| crystal | symmetry | functional | minimum matching area A$_{min}$ on diamond(001) for a misfit tolerance of 2% [Å²] | lattice-mismatch strain for the best simple fit to a diamond(001) substrate [%] |
|---|---|---|---|---|
| titanium chromium carbide TiCrC$_{2}$ | P6$_{3}$/mmc | r²SCAN | 51 | 14.4 |